DFT results

When Ru$_{5}$Sc$_{2}$B$_{4}$ (space group Pbam) is calculated with DFT (r2SCAN), the unit cell volume is 253.7 Å³ and the number of atoms in the cell is 22.

We ran EAM (force field) on Ta$_{12}$TiZr (space group R$\bar{3}$) and found that its unit cell volume (hexagonal axes) is 767.8 Å³ and its number of formula units Z is 3.

When Au$_{3}$K$_{2}$ (space group P3$_{1}$21) is calculated with DFT (r2SCAN), the unit cell volume is 403.5 Å³, the number of atoms in the cell is 15 and the volume per atom is 26.90 Å³.

We ran MACE-MPA-0 (machine-learned potential) on Ga$_{3}$AlS$_{2}$Se$_{4}$ (space group Cm) and found that its unit cell volume is 571.7 Å³ and its number of formula units Z is 2.

When Nb$_{4}$In$_{3}$Bi$_{8}$SbO$_{28}$ (space group P2/m) is calculated with hybrid DFT (HSE06), the unit cell volume is 618.2 Å³, the number of atoms in the cell is 44 and the volume per atom is 14.05 Å³.

We ran DFT (r2SCAN) on Na$_{2}$GeWO$_{6}$ (space group P2$_{1}$/c) and found that its unit cell volume is 209.0 Å³, its number of formula units Z is 2 and its volume per atom is 10.45 Å³.

We ran DFT (r2SCAN) on Cd$_{3}$ZnTe$_{4}$ (space group P3m1) and found that its unit cell volume is 268.6 Å³, its number of formula units Z is 1 and its volume per atom is 33.58 Å³.

We ran DFT (r2SCAN) on TiMn$_{3}$Cu$_{2}$S$_{8}$ (space group R$\bar{3}$m) and found that its unit cell volume (hexagonal axes, Z = 3) is 736.7 Å³.

When Ta7MoN8 (space group P-6) is calculated with DFT (r2SCAN), the unit cell volume (Z = 3) is 542.4 Å³.

We ran DFT (r2SCAN) on Sn$_{2}$SiGeO$_{8}$ (space group Immm) and found that its unit cell volume is 246.1 Å³, its number of formula units Z is 2 and its volume per atom is 10.25 Å³.

We ran DFT (r2SCAN) on Na2NiC2 (space group P-3m1) and found that its unit cell volume (Z = 1) is 83.55 Å³.

We ran DFT (r2SCAN) on CoInAl4 (space group Pmma) and found that its unit cell volume (Z = 2) is 196.6 Å³ and its volume per atom is 16.38 Å³.

When Sn$_{2}$Mo (space group I4/mcm) is calculated with DFT (r2SCAN), the unit cell volume is 249.3 Å³ and the number of formula units Z is 4.

We ran DFT (r2SCAN) on Sc$_{6}$GeP$_{2}$Se$_{3}$ (space group C2/m) and found that its unit cell volume is 480.2 Å³, its number of atoms in the cell is 24 and its volume per atom is 20.01 Å³.

We ran r2SCAN+rVV10 on Nb$_{2}$BaO$_{6}$ (space group Pbcn) and found that its unit cell volume (Z = 4) is 519.8 Å³ and its volume per atom is 14.44 Å³.

When Ta$_{3}$LaO$_{9}$ (space group C2/m) is calculated with SevenNet-0 (machine-learned potential), the unit cell volume (52 atoms) is 749.6 Å³.

When Ta$_{2}$NbC$_{3}$ (space group C2/m) is calculated with PET-OMAD-S (machine-learned potential), the unit cell volume is 131.7 Å³ and the number of formula units Z is 2.

We ran DFT (LDA) on In$_{4}$Pd$_{3}$ (space group I4/mmm) and found that its unit cell volume (Z = 2) is 248.0 Å³.

When Ga$_{3}$CuTi$_{3}$ (space group C2/m) is calculated with DFT-PBEsol, the unit cell volume is 421.3 Å³ and the number of atoms in the cell is 28.

We ran CHGNet 0.3.0 (machine-learned potential) on c-Si and found that its unit cell volume is 162.9 Å³, its number of atoms in the cell is 8 and its volume per atom is 20.36 Å³.

We ran DFT (r2SCAN) on Al$_{4}$Sb$_{3}$As (space group P2$_{1}$) and found that its unit cell volume (16 atoms) is 407.4 Å³ and its volume per atom is 25.46 Å³.

When Al$_{3}$OsNb$_{2}$ (space group P6$_{3}$/mmc) is calculated with DFT (r2SCAN), the unit cell volume is 186.1 Å³ and the number of atoms in the cell is 12.

When AlYBN$_{3}$ (space group P3m1) is calculated with r2SCAN+rVV10, the unit cell volume (Z = 1) is 67.10 Å³ and the volume per atom is 11.18 Å³.

We ran DFT-PBE on BiCa$_{8}$Sb$_{3}$O$_{2}$ (space group Amm2) and found that its unit cell volume is 735.3 Å³ and its number of atoms in the cell is 28.